DFT results

We ran PET-OMat-S (machine-learned potential) on Ag1 Sb1 Te2 in C2/m and found that its volume of the unit cell (Z = 2) is 229.1 Å³. When Au1 Hf3 Ru2 in P4/mmm is calculated with GGA-PBEsol, the conventional cell volume is 104.4 Å³ and the number of atoms in the cell is 6. We ran PET-OMat-S (machine-learned potential) on Ag3 Ni3 O4 in R-3m and found that its unit cell volume (hexagonal axes) is 479.2 Å³, its number of atoms in the cell is 30 and its volume per atom is 15.97 Å³. We ran r²SCAN on Ca6MgNi2 in Immm and found that its cell volume (36 atoms) is 1072 Å³. When CuCrSnSe4 in Imma is calculated with PET-OMat-S (machine-learned potential), the cell volume V (28 atoms) is 630.2 Å³ and the volume per atom is 22.51 Å³. When Cu1 F6 Na1 Ni1 in R3 is calculated with r²SCAN+U, the cell volume (hexagonal axes, 27 atoms) is 322.1 Å³. We ran r²SCAN+D3(BJ) on S4 Se4 Ta1 Ti3 in P3m1 and found that its unit-cell volume (Z = 1) is 248.1 Å³ and its volume per atom is 20.67 Å³. We ran r²SCAN+rVV10 on ordered Ta0.5Nb0.5S2 in Pm and found that its unit-cell volume (6 atoms) is 118.3 Å³ and its volume per atom is 19.72 Å³. We ran r²SCAN+D3(BJ) on Ba1 Li2 S2 in P-3m1 and found that its conventional cell volume (5 atoms) is 112.5 Å³. We ran r²SCAN on S6 Sn1 Zn4 in C222 and found that its cell volume V is 470.1 Å³ and its number of formula units Z is 2. We ran PET-OMat-S (machine-learned potential) on LaPtCu2 in R3m and found that its unit cell volume (hexagonal axes) is 236.7 Å³, its number of formula units Z is 3 and its volume per atom is 19.72 Å³. When Al3Sb2As in P3m1 is calculated with MACE-MPA-0 (machine-learned potential), the volume of the unit cell is 165.4 Å³ and the number of formula units Z is 1. We ran r²SCAN on Ge1 Hf2 N4 in I-42d and found that its volume of the unit cell (Z = 4) is 356.6 Å³ and its volume per atom is 12.73 Å³. We ran GGA-PBE on KBiP2Se6 in P21 and found that its conventional cell volume is 585.8 Å³ and its number of atoms in the cell is 20. When half-Heusler YPtSb is calculated with revTPSS, the unit cell volume (12 atoms) is 283.3 Å³. We ran GGA-PBEsol on ZnSnH6 in R-3 and found that its cell volume (hexagonal axes, 24 atoms) is 280.3 Å³. We ran HSE12s on Ge2 Nb2 Y1 in I4/mmm and found that its unit cell volume is 193.9 Å³, its number of atoms in the cell is 10 and its volume per atom is 19.39 Å³. When WV3N4 in P3m1 is calculated with HISS+SOC, the unit cell volume (8 atoms) is 84.46 Å³. We ran LDA on Au7 Fe1 in Fm-3m (remark: not the ground state) and found that its unit cell volume (32 atoms) is 517.6 Å³ and its volume per atom is 16.17 Å³. When β-GaAlO3 is calculated with GGA-PBEsol, the unit cell volume is 202.0 Å³ and the number of atoms in the cell is 20. We ran r²SCAN on Lu1 P1 Pt1 in P-6m2 and found that its volume of the conventional unit cell (3 atoms) is 54.66 Å³. When OsSi15B8P8 in C2 is calculated with r²SCAN, the unit cell volume is 974.1 Å³, the number of atoms in the cell is 64 and the volume per atom is 15.22 Å³. We ran r²SCAN on CaY2Se4 in P2/m and found that its volume of the unit cell (7 atoms) is 199.1 Å³. We ran AM05 on Cd1 O6 Sr4 Zn1 in C2/m and found that its unit cell volume (24 atoms) is 373.3 Å³.